Computed values

We ran r²SCAN+rVV10 shifted to the HSE06 gap on GaSe2 [P-1] and found that its refractive index at 589 nm in a direction 25° from the a axis is 2.54, its n(589 nm) at 30° from the b axis is 2.87 and its n at 589 nm along the indicatrix axis 54° from the crystallographic c axis is 3.11.
When Ge5Te6 [R-3m] is calculated with r²SCAN+rVV10, the electron occupation of the 4s subshell per germanium atom is 1.8, the band center ε_4s − EF of occupied Ge states is -7.59 eV, the electron occupation of the 4p subshell per germanium atom is 2.3, the electron occupation of the 5s subshell per tellurium atom is 1.8, the band center ε_5s − EF of occupied Te states is -11.24 eV and the electron occupation of the 5p subshell per tellurium atom is 4.1.
When C7H10BrNO4S [P-1] is calculated with HSE06, the calculated band-gap energy is 4.97 eV.
When MgIrZn4 [P6/mmm] is calculated with r²SCAN (remark: metallic, and in good metals electrons carry most of the heat), the bulk-to-shear modulus ratio is 1.82, the vl is 4.67 km s⁻¹, the transverse elastic wave velocity vt is 2.63 km s⁻¹, the mean sound velocity vm is 2.92 km s⁻¹, the Debye characteristic temperature is 358 K and the minimum lattice thermal conductivity is 0.93 W/m·K.
We ran BEEF-vdW on CaAuAs [P6_3mc] and found that its lowest optical-branch frequency at the BZ center (negative for an imaginary mode) is 16.72 cm^-1.
We ran HSE12 on SrLa2RuO6 [R-3] and found that its maximum local spin moment is 1.670 μ_B.
When AcPuN2Br [P2_1/m] is calculated with r²SCAN, the electron occupation of the 5f subshell per plutonium atom is 5.0, the barycentre of the filled part of the Pu 5f band referenced to the valence band edge Ev is -1.27 eV, the electron occupation of the 2p subshell per nitrogen atom is 3.7, the barycentre of the filled part of the N 2p band referenced to the valence band edge Ev is -2.39 eV, the electron occupation of the 4p subshell per bromine atom is 5.3 and the barycentre of the filled part of the Br 4p band referenced to the valence band edge Ev is -4.39 eV.
We ran r²SCAN with spin–orbit coupling on negative charge carriers (e⁻) in Ba3ThSe7 [Imm2] (remark: The undoped crystal's own electrons and holes change the coefficient by 10 μV/K or more up to 10¹⁸ per cm³ at 900 K, and the second set's often at heavier doping and lower temperature too. Those values hang on the gap, and on giving electrons and holes the same relaxation time. r2SCAN usually makes a gap too narrow. HSE06 gives these bands a gap of 1.72 eV) and found that its largest ratio of power factor to scattering time at 300 K is 14 ×10¹⁰ W/(m K² s), its largest ratio of power factor to scattering time at 600 K is 29 ×10¹⁰ W/(m K² s) and its largest ratio of power factor to scattering time at 900 K is 40 ×10¹⁰ W/(m K² s).